- tetragonal InTe: PET-OMAD-S (machine-learned potential) volume of the conventional unit cell (Z = 8) 489.2 Å³, volume per atom 30.57 Å³